Calculated properties

* tetragonal BaPdZn₂Si (I4mm): SevenNet-l3i5 (machine-learned potential) cell volume V 214.3 Å³, number of formula units Z 2, volume per atom 21.43 Å³